| crystal | symmetry | system | theory | remark | result |
|---|---|---|---|---|---|
| trigonal lutetium copper phosphide (LuCu3P2) | P-3m1, #164 | - | PBEsol | - | frequency of the lowest Γ-point optical mode (negative values denote imaginary frequencies) 93.95 cm-1 |
| orthorhombic Pb2I3Cl | Pmn21, #31 | carriers: electrons | HSE06 | - | minimum direct CB1–CB2 splitting near the CBM (HSE06, up to 5 eV) 0.04 eV; limited conduction-band DOS effective mass from HSE06 1.33 m₀ |
| Ca2NpO5 | Cmcm | - | r2SCAN shifted to the HSE06 gap | - | refractive index in the long-wavelength limit 1.86; high-frequency dielectric constant 3.46; refractive index at 589 nm 1.90; optical birefringence (λ → ∞) 0.101; double refraction for 589 nm light 0.096; V-number 31 |
| AgCuCdSiSe4 | I-4 | at 300 K | r²SCAN | - | phonon frequency below which 50% of the heat is carried for a grain size of 100 nm 30 cm-1; phonon frequency below which 90% of the heat is carried for a grain size of 100 nm 91 cm-1 |
| tetragonal scandium iridium oxide (Sc2IrO6) | P42/mnm, #136 | - | r²SCAN | - | formation energy -2.42 eV per atom |
| rhombohedral cadmium aluminum bismuth telluride (CdAlBiTe) | R3m, #160 | n-type conduction | r2SCAN + spin-orbit coupling | The undoped crystal's own electrons and holes change the coefficient by 10 μV/K or more up to 10¹⁸ per cm³ at 600 K and up to 10¹⁸ at 900 K, and the second set's often at heavier doping and lower temperature too. Those values hang on the gap, and on giving electrons and holes the same relaxation time. r2SCAN can close a real gap. HSE06 gives these bands a gap of 0.08 eV | Seebeck coefficient α for a doping density of 1e+18/cm³ at 600 K -77 μV/K; Seebeck coefficient α for a doping density of 1e+19/cm³ at 600 K -74 μV/K |
| hexagonal intermetallic NiSn | P63/mmc, #194 | uniaxial strain ∥ [0001]: +0.75% | r²SCAN | without LO-TO splitting | maximum zone-center phonon frequency (no LO-TO splitting) 251 cm-1 |
| monoclinic magnesium cadmium telluride (MgCd2Te3) | Cc, #9 | - | r2SCAN + spin-orbit coupling | - | thermopower S (undoped, T = 900 K) -565 μV/K |
| monoclinic Ge2TeSe | Pm, #6 | Ga replacing Ge, crystallographic site 1a located at 0, 0, 0 | r2SCAN+rVV10 with HSE06 band edges | - | ε(0/−1) − Ev 0.00 eV; Ec − ε(0/−1) 0.20 eV |
| monoclinic zirconium molybdenum tungsten oxide (ZrMoWO8) | Cm, #8 | uniaxial strain ∥ [010]: -0.75% | HSE06 | doubtful | directionally averaged hole effective mass (harmonic mean) 1.898 m₀ |
| rhombohedral intermetallic YCo | R-3m, #166 | - | r2SCAN+rVV10 | - | largest magnetic moment from the spin density integrated over an atomic sphere 1.60 μ_B |
| L12 ScGa3 (110) surface | Pm-3m, #221 | terminated by a half layer of Ga over ScGa | r²SCAN | - | surface energy 1.07 J/m2 |
| rhombohedral gallium titanium oxide (Ga2Ti5O3) | R3m, #160 | - | r²SCAN | - | density ρ 5.38 g/cm3; E_coh 5.43 eV per atom; density of states at the Fermi level 0.298 per eV per atom |
| hexagonal intermetallic SmMgIn | P-62m, #189 | - | r2SCAN + spin-orbit coupling | The undoped crystal's own electrons and holes change the coefficient by 10 μV/K or more up to 10²⁰ per cm³ at 300 K, up to 10²¹ at 600 K and up to 10²¹ at 900 K, and the second set's often at heavier doping and lower temperature too. Those values, of which some even have their sign reversed, hang on the overlap, and on giving electrons and holes the same relaxation time. r2SCAN can close a real gap. In the DFT code and without spin-orbit coupling, HSE06 gives these bands no gap | intrinsic σ/τ at room temperature 41 ×10¹⁸ per Ω m s; intrinsic σ/τ at 600 K 41 ×10¹⁸ per Ω m s; intrinsic σ/τ at 900 K 44 ×10¹⁸ per Ω m s |
| orthorhombic intermetallic InGa | Pmmn, #59 | - | r²SCAN | - | shortest Ga–Ga bond length 2.84 Å; In–Ga nearest-neighbor distance 3.13 Å |
| CaCrSi4O10 | P4/ncc | - | r2SCAN+U | - | maximum phonon wavenumber 1285 cm-1; mean vibrational frequency 500 cm-1; ΘD from the first moment of the phonon DOS 960 K; widest phononic band gap 190 cm-1; vibrational zero-point energy 93.1 meV/atom; specific heat cv at 298 K 0.705 J g⁻¹ K⁻¹ |
| tetragonal intermetallic BaPdGa3 | I4mm, #107 | - | r²SCAN | - | cell volume per atom 21.9 Å³/atom |
| Y5Sc4Ga4 | I4/m | - | r²SCAN | - | elastic shear modulus 22.6 GPa; Young's modulus (Y) 60.1 GPa; Poisson coefficient 0.33; density ρ 4.69 g/cm3; modulus of hydrostatic compression 56.9 GPa; Ranganathan–Ostoja-Starzewski anisotropy index 11 |
| trigonal YBiO2S | P3m1, #156 | - | r²SCAN | - | distance to the convex hull 61 meV/atom; E_coh 5.25 eV per atom; density ρ 6.88 g/cm3; formation energy per atom including spin-orbit coupling -2.152 eV per atom |
| Dy2NiMnO6 double perovskite | - | - | r2SCAN+U | - | bulk modulus K 198 GPa |
| Sr2RhSbO6 | P21/c | - | r²SCAN | - | C44 76.0 GPa; C55 71.6 GPa; C66 82.0 GPa; C15 -3.2 GPa; C25 -6.6 GPa; C35 11.1 GPa |
| tetragonal magnesium beryllium sulfide (MgBeS2) | I-42d, #122 | - | HSE06 with spin-orbit coupling where it matters, averaged at 300 K, over all directions | - | ⟨mh*⟩ (HSE06) 1.11 m₀ |
| rhombohedral bismuth telluride | R-3m, #166 | - | r2SCAN+U+rVV10 | - | net magnetic moment μ 0.00 μB per atom |
| triclinic Pb6B10O21 | P-1, #2 | Pb vacancy, crystallographic site 2i, (x, y, z) = (0.34, 0.14, 0.7) | r2SCAN with HSE06 band edges | further charges may be stable | ε(−1/−2) − Ev 1.37 eV; Ec − ε(−1/−2) 2.99 eV |
| tetragonal intermetallic Zr3W2 | I4/mmm, #139 | - | PBEsol | - | formation energy 0.18 eV per atom |
| trigonal PbH2CdO2Cl2 | P3m1, #156 | - | rev-vdW-DF2 | - | cell volume per atom 16.7 Å³/atom |
| tetragonal CdIn2SiAs4 | I-42m, #121 | - | HSE06 + spin-orbit coupling | - | intrinsic σ/τ along the a axis at 600 K 0.00035 ×10¹⁸ per Ω m s; intrinsic σ/τ along the a axis at 900 K 0.015 ×10¹⁸ per Ω m s; intrinsic σ/τ along c at 600 K 0.00034 ×10¹⁸ per Ω m s; intrinsic σ/τ along c at 900 K 0.014 ×10¹⁸ per Ω m s |
| LaNiB4 | I4/mmm | - | r²SCAN | - | cell volume per atom 10.9 Å³/atom |
| orthorhombic intermetallic Mg2Sc3Ni2 (110) surface | Cmmm, #65 | t_film = 10.8 Å | PBEsol | - | surface energy 1.43 J/m2 |
| orthorhombic titanium tin oxide (TiSn3O8) | Immm, #71 | T/K = 600 | r²SCAN | - | phonon thermal conductivity 9.7 W/mK; monoisotopic lattice thermal conductivity 9.8 W/mK; κL at 100 nm grain size 7.1 W/mK; phonon thermal diffusivity 3.0 mm²/s; volumetric specific heat at constant volume 3.26 MJ/(m³ K); heat-capacity-weighted anharmonic phonon linewidth as a percentage of frequency 3.2 |
| orthorhombic intermetallic NdNiRu | Imma, #74 | - | r²SCAN | - | bulk modulus K 139 GPa |
| GaAl3N4 | P-43m | - | r²SCAN | - | 4s-projected electron count per Ga site in the occupied bands 0.7; gallium 4s band centre (filled states only, valence band top at zero) -6.74 eV; 4p-projected electron count per Ga site in the occupied bands 1.0; gallium 4p band centre (filled states only, valence band top at zero) -2.70 eV; 3p-projected electron count per Al site in the occupied bands 0.8; aluminum 3p band centre (filled states only, valence band top at zero) -2.84 eV |